Computed values

Q: What does DFT (r2SCAN) give for LaIr4Ge2 (P4_2/mnm)?
A: The plasma frequency is 2.94 eV, the rms Fermi velocity is 3.64 ×10⁵ m/s, the resistivity times mean free path is 24.8 ×10⁻¹⁶ Ω m², the lowest plasma frequency is 2.66 eV, the highest plasma frequency is 3.41 eV and the resistivity times mean free path along best axis is 17.9 ×10⁻¹⁶ Ω m².

Q: What does DFT (r2SCAN) give for Y4GaSn (C2/c)?
A: The plasma frequency is 1.67 eV, the rms Fermi velocity is 2.37 ×10⁵ m/s, the resistivity times mean free path is 49.2 ×10⁻¹⁶ Ω m², the lowest plasma frequency is 1.12 eV, the highest plasma frequency is 2.37 eV and the resistivity times mean free path along best axis is 29.5 ×10⁻¹⁶ Ω m².

Task: estimate the DFT (r2SCAN) result for Cu5Zn4 (I4/mmm).
Answer: plasma frequency 9.13 eV, rms Fermi velocity 12.3 ×10⁵ m/s, resistivity times mean free path 7.43 ×10⁻¹⁶ Ω m², lowest plasma frequency 9.11 eV, highest plasma frequency 9.19 eV and resistivity times mean free path along best axis 7.42 ×10⁻¹⁶ Ω m²

Task: estimate the DFT (r2SCAN) result for Sr5LaMg6 (Immm).
Answer: plasma frequency 2.75 eV, rms Fermi velocity 3.27 ×10⁵ m/s, resistivity times mean free path 23.5 ×10⁻¹⁶ Ω m², lowest plasma frequency 2.45 eV, highest plasma frequency 2.94 eV and resistivity times mean free path along best axis 20.9 ×10⁻¹⁶ Ω m²

Q: What does DFT (r2SCAN) give for Cs6Rb2Au2O (C2/m)?
A: The plasma frequency is 1.76 eV, the rms Fermi velocity is 3.83 ×10⁵ m/s, the resistivity times mean free path is 63.8 ×10⁻¹⁶ Ω m², the lowest plasma frequency is 1.21 eV, the highest plasma frequency is 1.98 eV and the resistivity times mean free path along best axis is 52.7 ×10⁻¹⁶ Ω m².

Q: What does DFT (r2SCAN) give for Ca3Au3Ga2 (Cmcm)?
A: The plasma frequency is 3.12 eV, the rms Fermi velocity is 4.10 ×10⁵ m/s, the resistivity times mean free path is 22.7 ×10⁻¹⁶ Ω m², the lowest plasma frequency is 2.08 eV, the highest plasma frequency is 3.67 eV and the resistivity times mean free path along best axis is 16.2 ×10⁻¹⁶ Ω m².

Q: What does DFT (r2SCAN) give for Tb6Ni2Ga (Immm)?
A: The plasma frequency is 1.94 eV, the rms Fermi velocity is 2.08 ×10⁵ m/s, the resistivity times mean free path is 29.7 ×10⁻¹⁶ Ω m², the lowest plasma frequency is 1.57 eV, the highest plasma frequency is 2.23 eV and the resistivity times mean free path along best axis is 23.3 ×10⁻¹⁶ Ω m².

Q: What does r²SCAN+rVV10 give for La3GeTe2 (Immm)?
A: The plasma frequency is 3.26 eV, the rms Fermi velocity is 6.06 ×10⁵ m/s, the resistivity times mean free path is 28.5 ×10⁻¹⁶ Ω m², the lowest plasma frequency is 3.00 eV, the highest plasma frequency is 3.47 eV and the resistivity times mean free path along best axis is 25.7 ×10⁻¹⁶ Ω m².